WC run on BN in F-43m finished: directionally averaged hole effective mass (harmonic mean) = 0.521 m0
DFT-LDA run on ZrO₂ in P4₂/nmc, uniaxial [110] strain of +3% (remark: doubtful) finished: directionally averaged hole effective mass (harmonic mean) = 1.326 m0
PBE+D3(BJ) run on fluorite CaF₂, at a pressure of 2 GPa finished: directionally averaged hole effective mass (harmonic mean) = 1.925 m0
r²SCAN run on GaAl₂PAs₂ in I4̄m2 finished: directionally averaged hole effective mass (harmonic mean) = 0.251 m0
DFT-LDA run on ordered K₀.₂₅Na₀.₇₅I in Pm3̄m finished: directionally averaged hole effective mass (harmonic mean) = 0.765 m0
AM05 run on half-Heusler HfPtGe in F-43m, +0.8% uniaxial strain along [001] finished: directionally averaged hole effective mass (harmonic mean) = 0.321 m0
GGA-PBEsol run on Al₂YLuO₆ in P3m1 finished: directionally averaged hole effective mass (harmonic mean) = 1.245 m0
GGA-PBEsol run on ordered Ge₀.₅Si₀.₅O₂ in I4̄ (remark: doubtful) finished: directionally averaged hole effective mass (harmonic mean) = 5.460 m0
GGA-PBEsol run on rhombohedral AlF₃, using the GaF₃ cell parameters (remark: doubtful) finished: directionally averaged hole effective mass (harmonic mean) = 3.055 m0
DFT-LDA run on ordered K₁.₂₅Na₀.₇₅S in P4̄3m (remark: doubtful) finished: directionally averaged hole effective mass (harmonic mean) = 3.682 m0
GGA-PBEsol run on GaAl₂Sb₂As in Cm finished: directionally averaged hole effective mass (harmonic mean) = 0.125 m0
PBE+D3(BJ) run on InB7N8 in Cmm2 (remark: doubtful) finished: directionally averaged hole effective mass (harmonic mean) = 0.671 m0